hexagonal BaAl5 (space group P6/mmm, #191) by DFT-HSE06 → formation energy -0.15 eV per atom
trigonal LiRhSe2 (space group P-3m1, #164) by DFT-PBEsol → formation energy -0.76 eV per atom
tetragonal Hg2GeTe4 (space group I-4, #82) by DFT-HSE06 → formation energy -0.19 eV per atom
trigonal CsGeBiI6 (space group P-31m, #162) by DFT (LDA) (remark: doubtful: it includes the strain energy of another functional's geometry) → formation energy -0.91 eV per atom